Benchmark for Ca3MgSi2O8 (P21/c)

Thermal expansion at 300 K
- calculated, a learned potential, quasi-harmonic to first order, on a structure that the potential relaxed and DFT didn't: 8.2 10⁻⁶/K
- calculated, r2SCAN, quasi-harmonic to first order: 10.4 10⁻⁶/K
- calculated, r2SCAN meta-GGA: 10.8 10⁻⁶/K
- lab: 13.4 10⁻⁶/K (merwinite, 273 to 1473 K)

Heat capacity at 300 K
- calculated, r2SCAN, quasi-harmonic to first order, at constant pressure, with the electrons' part, if any: 254.8 J/(K mol Ca3MgSi2O8)
- calculated, a learned potential, quasi-harmonic to first order, at constant pressure, on a structure that the potential relaxed and DFT didn't: 250.6 J/(K mol Ca3MgSi2O8)
- lab: 252.3 J/(mol K) (heat capacity, merwinite, presumably 298 K)
- lab: 60.291 cal/(mol K) (heat capacity, merwinite, 298 K)